DFT results

| Compound | Symmetry | Method | Result |
|---|---|---|---|
| MgCdNp2O8 | Cmmm | r2SCAN+U | modulus of the Np atomic spin moment with SO coupling 0.88 μ_B |
| CaCoSn | P4/nmm, tetragonal | r2SCAN+rVV10 | modulus of the Co atomic spin moment with SO coupling 1.67 μ_B |